Calculated properties

* orthorhombic In2NAs (Pmn2_1): PBE+D3(BJ) volume of the unit cell (Z = 2) 173.4 Å³
* tetragonal Cd5S4Te (I-4m2): GGA-PBEsol volume of the unit cell 530.1 Å³, number of formula units Z 2